{"compound": "Rb6MnInO6", "space_group": "P21", "method": "r²SCANh", "average volume per atom [Å^3/atom]": 21.2}
{"compound": "monoclinic Bi3TiSbO9", "space_group": "P2_1", "method": "r²SCAN", "Sb 5s orbital occupancy per atom": 0.7, "normalized first moment of the occupied Sb 5s projected density of states about the VBM [eV]": -7.90, "Sb 5p orbital occupancy per atom": 1.0, "normalized first moment of the occupied Sb 5p projected density of states about the VBM [eV]": -4.74, "O 2p orbital occupancy per atom": 5.0, "normalized first moment of the occupied O 2p projected density of states about the VBM [eV]": -2.38}
{"compound": "trigonal Rb3La(PO4)2", "space_group": "P-3m1", "method": "r²SCAN", "principal component of the electric field gradient at the lanthanum site [×10²¹ V/m²]": 1.14, "η_Q(La)": 0.00, "modulus of the lanthanum nuclear quadrupole coupling e²Qq/h [MHz]": 5.66, "highest pure quadrupole resonance frequency of lanthanum [MHz]": 1.21, "principal component of the electric field gradient at the phosphorus site [×10²¹ V/m²]": -2.70, "η_Q(P)": 0.00}
{"compound": "CoNiGe", "system": "(10-10)-cut slab, thickness ≈ 11 Å, indices referred to the ordered cell, Ir substituted for the outermost Co", "method": "HSE06", "electronic DOS in a window of about ±0.2 eV centered on the Fermi energy [states/eV per atom]": 0.257, "spin polarisation in the vicinity of the Fermi level [%]": -6.68, "largest single-site spin moment (m_max) [μ_B]": 1.729}
{"compound": "quadruple perovskite CaCu3Mn4O12", "space_group": "Im-3", "method": "r²SCAN", "average on-site plus induced spin moment μ_s per Cu [μ_B]": 0.82, "average on-site plus induced spin moment μ_s per Mn [μ_B]": 2.86}
{"compound": "monoclinic Mg3Cd3SeSTe4", "space_group": "Cm", "system": "1/1 SL", "method": "PET-OMat-S (machine-learned potential)", "bulk modulus B_0 [GPa]": 39}
{"compound": "hexagonal HfCu2", "space_group": "P6/mmm", "system": "(10-11) surface, 6.7 Å thin film", "method": "r²SCAN+SOC", "work function φ [eV]": 4.02}
{"compound": "tetragonal TiAuZn2", "space_group": "P4/mmm", "method": "HSE06", "average volume per atom [Å^3/atom]": 15.8}